1. intermetallic NbZn₂ in #139: PBEsol lowest ω_opt(Γ) (< 0 if imaginary) 154.7 cm⁻¹
2. NiCu6 in R-3m: r2SCAN real part of the dielectric function at 633 nm -14, imaginary dielectric function ε_2(633 nm) 14
3. Pd5PbAs in P4/mmm, -2.4% biaxial strain in the (001) plane, other dimensions held: LDA (remark: doubtful) density of states within about 0.2 eV of the Fermi energy 0.366 states/eV per atom, strain energy E_s 24.31 meV atom⁻¹
4. intermetallic NbPtGa in #194: r2SCAN formation energy -0.64 eV per atom
5. Y₂PS in #166: r2SCAN Y 4d PDOS at E_F (states/eV/Y atom) 0.51, P 3p PDOS at E_F (states/eV/P atom) 0.071, S 3p PDOS at E_F (states/eV/S atom) 0.072
6. P42/nmc Nb4O5(100) on I4/mcm Ni2B(101): r2SCAN+rVV10 ideal work of separation 3.88 J m-2, smallest cross-interface atomic separation 1.89 Å, ΔΦ (Nb₄O₅ relative to Ni₂B) -0.69 eV
7. Sr₅Si₃ (strontium silicide) in #140: HSE06 + spin-orbit coupling intrinsic thermopower at 300 K with a scattering rate proportional to the density of states -17 μV K⁻¹, intrinsic thermopower at 600 K with a scattering rate proportional to the density of states -17 μV K⁻¹, intrinsic thermopower at 900 K with a scattering rate proportional to the density of states -35 μV K⁻¹
8. Ti₇TaO₁₆ (titanium tantalum oxide) in #111: r2SCAN net spin moment 0.00 μB/atom
9. intermetallic CrIr₃ in #221: r2SCAN calculated E_g (with SOC) 0.00 eV
10. La2Cu4ZnGe3 in P-4m2: r2SCAN density of states at the Fermi level 0.39 per eV per atom
11. Sr2Sb2O2Se3 in C2/m, F on O's site: r2SCAN with HSE06 band edges (remark: By its imaginary polar vibration the perfect crystal would distort at 0 K, and these numbers are for the undistorted form) (0/1+) level relative to the valence band maximum 0.81 eV, donor ionization energy (0/1+) 0.35 eV, acceptor ionization energy (1-/0) 0.93 eV, (1-/0) level's depth below the conduction band minimum 0.23 eV
12. AgBi2O4 in P4/ncc: r2SCAN modulus of elasticity in shear 14.9 GPa, elastic modulus 40.0 GPa, lateral contraction ratio ν 0.34, calculated density 8.29 g/cc, K 42.4 GPa, universal anisotropy index A^U 8.2